Simulation summary

| compound | space group | theory | result |
|---|---|---|---|
| Pd3Cu5 | Cmmm | SevenNet-0 (machine-learned potential) | cell volume V (Z = 2) 214.1 Å³ |
| MgPd2Sn2 | P4/nmm | PBEsol | cell volume V 204.1 Å³; number of formula units Z 2 |
| Co1 Ge3 La1 | I4mm | r2SCAN | cell volume V (Z = 2) 185.7 Å³ |
| Ge1 Si3 Sn2 | P3m1 | PBE | cell volume V 155.4 Å³; number of formula units Z 1 |
| orthorhombic La2Ti2O7 | Cmc2_1 | r2SCAN | cell volume V 558.4 Å³; number of atoms in the cell 44; volume per atom 12.69 Å³ |
| Al4 As3 B1 N2 | I-4m2 | rVV10 | cell volume V (20 atoms) 317.4 Å³; volume per atom 15.87 Å³ |
| InGeTe3 | R-3 | PET-MAD-S 1.6+D3(BJ) (machine-learned potential) | cell volume V (hexagonal axes) 929.8 Å³; number of formula units Z 6; volume per atom 30.99 Å³ |
| B4 Ga2 Mo2 Ta1 | P4_2/mmc | r2SCAN | cell volume V (18 atoms) 193.5 Å³; volume per atom 10.75 Å³ |